Calculated properties

formula, space group, system, theory, remark, total energy with respect to the Cm-ordered phase [meV per atom]
Sc4AsTeSe3, P1, P1 order, r2SCAN+SOC, doubtful: it includes the strain energy of another functional's geometry, -6.341